Formula; Symmetry; System; Theory; Remark; Result
Cs2SiCl5I; I4mm; -; DFT (PBEsol); -; theoretical Eg (direct) 2.077 eV
Cs3Sn2Br9; P-3m1, trigonal; -; r²SCAN+rVV10; -; average volume per atom 35.3 Å³/atom
scandium chromite (ScCrO3); Pnma, orthorhombic; O 1s, reference: IrO2, in space group 136; DFT (r2SCAN); -; "electron binding energy with the valence band edge Ev taken as zero 529.32 eV; core-level shift -0.68 eV; initial-state contribution to the binding energy shift -2.01 eV; final-state part of the XPS binding energy shift 1.33 eV"
LiTiF5; C2/c; Ta on Ti's site; r²SCAN with HSE06 band edges; further charges may be stable; "zero-phonon transition energy for hole capture by the q = 0 defect 4.59 eV; relaxation energy E_rel (hole capture, initial charge 0) 1.49 eV; avg. phonon energy (h⁺ capture at q = 0) 72 meV; lower limit on the Huang–Rhys factor for hole capture by a center of charge 0 20.6; classical barrier ΔEb for non-radiative hole capture in the 0 charge state 1.62 eV; vertical emission energy for radiative hole capture by the 0 state 3.10 eV"